Computed values

- MnTi(BO3)2 (R-3): r2SCAN + spin-orbit coupling magnetic anisotropy constant K 0.024 MJ/m³, magnetocrystalline anisotropy (MCA) 0.014 meV per magnetic atom
- AgCrZrS4 (Imma): r2SCAN + spin-orbit coupling magnetic anisotropy constant K 0.024 MJ/m³, magnetocrystalline anisotropy (MCA) 0.021 meV per magnetic atom
- TlMnAs3S6 (P31c): r2SCAN + spin-orbit coupling magnetic anisotropy constant K -0.11 MJ/m³, magnetocrystalline anisotropy (MCA) -0.19 meV per magnetic atom
- Cr5Si3B (P6_3/mcm): r2SCAN + spin-orbit coupling magnetic anisotropy constant K 0.66 MJ/m³, magnetocrystalline anisotropy (MCA) 0.082 meV per magnetic atom, magnetic anisotropy field HK 2.7 T, magnetic hardness parameter √(K/(μ₀M_s²)) 1.47, theoretical maximum energy product 76 kJ/m³, net spin magnetization 0.62 T
- Fe4Rh4Pt5 (I4/m): r2SCAN + spin-orbit coupling magnetic anisotropy constant K -4.10 MJ/m³, magnetocrystalline anisotropy (MCA) -1.2 meV per magnetic atom, net spin magnetization 1.16 T
- V6FeRu5 (Immm): r2SCAN + spin-orbit coupling magnetic anisotropy constant K 0.032 MJ/m³, magnetocrystalline anisotropy (MCA) 0.0046 meV per magnetic atom, net spin magnetization 0.06 T
- Na3Tl3CoO8 (R-3m): r2SCAN + spin-orbit coupling magnetic anisotropy constant K -0.061 MJ/m³, magnetocrystalline anisotropy (MCA) -0.077 meV per magnetic atom, net spin magnetization 0.06 T
- ZrMnPt6 (P4/mmm): r2SCAN + spin-orbit coupling magnetic anisotropy constant K -1.68 MJ/m³, magnetocrystalline anisotropy (MCA) -1.3 meV per magnetic atom, net spin magnetization 0.45 T
- CaMn2As2 (I4/mmm): r2SCAN + spin-orbit coupling magnetic anisotropy constant K 0.51 MJ/m³, magnetocrystalline anisotropy (MCA) 0.16 meV per magnetic atom
- La2CoRu2 (Immm): r2SCAN + spin-orbit coupling magnetic anisotropy constant K 1.05 MJ/m³, magnetocrystalline anisotropy (MCA) 0.69 meV per magnetic atom, magnetic anisotropy field HK 8.4 T, magnetic hardness parameter √(K/(μ₀M_s²)) 3.66, theoretical maximum energy product 20 kJ/m³, net spin magnetization 0.31 T
- antiperovskite Cr3AsN: r2SCAN + spin-orbit coupling magnetic anisotropy constant K -0.60 MJ/m³, magnetocrystalline anisotropy (MCA) -0.074 meV per magnetic atom, net spin magnetization 0.20 T
- RbF2 (I4/mmm): r2SCAN + spin-orbit coupling magnetic anisotropy constant K 0.042 MJ/m³, magnetocrystalline anisotropy (MCA) 0.0077 meV per magnetic atom
- CoIr3 (Pm-3m): r2SCAN + spin-orbit coupling magnetic anisotropy constant K 6.17 MJ/m³, magnetocrystalline anisotropy (MCA) 2.1 meV per magnetic atom
- SrCoAuP (P4/nmm): r2SCAN + spin-orbit coupling magnetic anisotropy constant K -0.23 MJ/m³, magnetocrystalline anisotropy (MCA) -0.11 meV per magnetic atom
- V4Cr3Ir (P4/mmm): r2SCAN + spin-orbit coupling magnetic anisotropy constant K 0.50 MJ/m³, magnetocrystalline anisotropy (MCA) 0.046 meV per magnetic atom, net spin magnetization 0.08 T
- Pd8Pt2Ag (C2/m): r2SCAN + spin-orbit coupling magnetic anisotropy constant K 2.16 MJ/m³, magnetic anisotropy field HK 25 T, magnetic hardness parameter √(K/(μ₀M_s²)) 7.49, theoretical maximum energy product 10 kJ/m³, net spin magnetization 0.22 T
- CoPd4Pt4 (I4/mmm): r2SCAN + spin-orbit coupling magnetic anisotropy constant K 1.23 MJ/m³, magnetocrystalline anisotropy (MCA) 1.0 meV per magnetic atom, magnetic anisotropy field HK 6.8 T, magnetic hardness parameter √(K/(μ₀M_s²)) 2.74, theoretical maximum energy product 41 kJ/m³, net spin magnetization 0.45 T
- TaCrGaC (P-3m1): r2SCAN + spin-orbit coupling magnetic anisotropy constant K -1.78 MJ/m³, magnetocrystalline anisotropy (MCA) -0.59 meV per magnetic atom
- MgMnRu2C (P4/mmm): r2SCAN + spin-orbit coupling magnetic anisotropy constant K 2.21 MJ/m³, magnetocrystalline anisotropy (MCA) 0.89 meV per magnetic atom
- MnCu6Sn (Amm2): r2SCAN + spin-orbit coupling magnetic anisotropy constant K 0.096 MJ/m³, magnetocrystalline anisotropy (MCA) 0.063 meV per magnetic atom
- Cu2MnGeTe2S2 (C2): r2SCAN + spin-orbit coupling magnetic anisotropy constant K 0.25 MJ/m³, magnetocrystalline anisotropy (MCA) 0.29 meV per magnetic atom
- Mg2FeRh4Sn (P4/mmm): r2SCAN + spin-orbit coupling magnetic anisotropy constant K -0.28 MJ/m³, magnetocrystalline anisotropy (MCA) -0.20 meV per magnetic atom, net spin magnetization 0.46 T
- Fe5Pt3 (Cmmm): r2SCAN + spin-orbit coupling magnetic anisotropy constant K 5.49 MJ/m³, magnetocrystalline anisotropy (MCA) 0.74 meV per magnetic atom, magnetic anisotropy field HK 7.8 T, magnetic hardness parameter √(K/(μ₀M_s²)) 1.49, theoretical maximum energy product 620 kJ/m³, net spin magnetization 1.77 T
- ZrCo2Ga5 (I4/mmm): r2SCAN + spin-orbit coupling magnetic anisotropy constant K -0.17 MJ/m³, magnetocrystalline anisotropy (MCA) -0.062 meV per magnetic atom, net spin magnetization 0.08 T
- MnCo2PtN (P4/mmm): r2SCAN + spin-orbit coupling magnetic anisotropy constant K -6.88 MJ/m³, magnetocrystalline anisotropy (MCA) -0.81 meV per magnetic atom, net spin magnetization 1.51 T
- MnP-type iron monophosphide: r2SCAN + spin-orbit coupling magnetic anisotropy constant K 0.28 MJ/m³, magnetocrystalline anisotropy (MCA) 0.040 meV per magnetic atom
- KTlReF6 (P-31c): r2SCAN + spin-orbit coupling magnetic anisotropy constant K 8.32 MJ/m³, magnetocrystalline anisotropy (MCA) 8.8 meV per magnetic atom, magnetic anisotropy field HK 100 T, magnetic hardness parameter √(K/(μ₀M_s²)) 15.67, theoretical maximum energy product 8 kJ/m³, net spin magnetization 0.21 T
- MoMn5Co6 (Immm): r2SCAN + spin-orbit coupling magnetic anisotropy constant K 0.048 MJ/m³, magnetocrystalline anisotropy (MCA) 0.0039 meV per magnetic atom, net spin magnetization 1.88 T
- HfMn2 (P6_3/mmc): r2SCAN + spin-orbit coupling magnetic anisotropy constant K 1.09 MJ/m³, magnetocrystalline anisotropy (MCA) 0.16 meV per magnetic atom
- Zr2VNi (P4/mmm): r2SCAN + spin-orbit coupling magnetic anisotropy constant K 0.28 MJ/m³, magnetocrystalline anisotropy (MCA) 0.12 meV per magnetic atom
- Cu3Mn3Se8 (R-3m): r2SCAN + spin-orbit coupling magnetic anisotropy constant K 0.27 MJ/m³, magnetocrystalline anisotropy (MCA) 0.16 meV per magnetic atom, magnetic anisotropy field HK 1.8 T, magnetic hardness parameter √(K/(μ₀M_s²)) 1.56, theoretical maximum energy product 28 kJ/m³, net spin magnetization 0.38 T